Task: estimate the r2SCAN+rVV10 result for InPuOTe<sub>2</sub> (#129).
Answer: exfoliation energy per unit area 24.1 meV/Å², exfoliation energy 39 meV per atom, monolayer DOS at E<sub>F</sub> 0.70 per eV per atom, work function W of the 2D sheet 5.21 eV and net moment μ<sub>net</sub> of the free-standing layer 4.59 μB per formula unit

Q: What does PBEsol give for In2Al3As5 (R3m)?
A: The E<sub>form</sub> is -0.32 eV per atom.

Task: estimate the r2SCAN+U result for the (110) surface of Sr2MnSi2O7 (P-421m) (ending in half a plane of Mn over 2 O, from the bulk band edges).
Answer: valence band maximum below the vacuum level 4.68 eV

Q: What does r2SCAN+rVV10 give for the (021) face of AgCdInS<sub>3</sub> (#21)?
A: The γ<sub>surf</sub> is 0.58 J/m^2.

Task: estimate the r2SCAN result for Na<sub>2</sub>H<sub>2</sub>ClF<sub>3</sub> (#6).
Answer: volume 14.1 Å^3/atom

Q: What does r2SCAN+rVV10 give for C<sub>9</sub>H<sub>10</sub>ClNO<sub>5</sub>S (#2)?
A: The number of electrons in occupied 2p states per N atom is 1.8, the occupied N 2p band center relative to the valence band maximum is -8.16 eV, the number of electrons in occupied 3p states per S atom is 2.7, the occupied S 3p band center relative to the valence band maximum is -4.19 eV, the number of electrons in occupied 3p states per Cl atom is 5.0 and the occupied Cl 3p band center relative to the valence band maximum is -3.02 eV.

Task: estimate the r2SCAN result for K5Li2EuF10 (Pnma) (at 300 K).
Answer: 50% thermal conductivity accumulation frequency at 100 nm grain size 46 cm-1 and 90% thermal conductivity accumulation frequency at 100 nm grain size 137 cm-1

Task: estimate the r2SCAN+U result for mullite-type YbMn<sub>2</sub>O<sub>5</sub>.
Answer: net spin moment 0.00 μ_B/atom

Task: estimate the rev-vdW-DF2 result for Bi4Te3S3 (R3m).
Answer: E<sub>form</sub> -0.32 eV per atom

Task: estimate the r2SCAN result for MnPd<sub>6</sub>Ga<sub>5</sub> (#65).
Answer: d<sub>NN</sub>(Pd–Ga) 2.61 Å and d<sub>NN</sub>(Mn–Pd) 2.71 Å

Q: What does r2SCAN with spin–orbit coupling give for electrons as charge carriers in PtTl2Cl6 (Fm-3m, cubic)?
A: The peak relaxation-time-normalized power factor at 300 K is 9.6 ×10¹⁰ W/(m K² s), the peak relaxation-time-normalized power factor at 600 K is 24 ×10¹⁰ W/(m K² s) and the peak relaxation-time-normalized power factor at 900 K is 34 ×10¹⁰ W/(m K² s).

Q: What does r2SCAN give for the 119Sn Mössbauer spectrum of Pt<sub>4</sub>Sn (#87)?
A: The chemical isomer shift of tin relative to SnO<sub>2</sub> or CaSnO<sub>3</sub> is 1.06 mm/s, the quadrupole splitting (QS) at the Sn site is -0.13 mm/s, the electric field gradient V<sub>zz</sub> at Sn is 1.55 ×10²¹ V/m² and the asymmetry parameter η of the Sn EFG tensor is 0.00.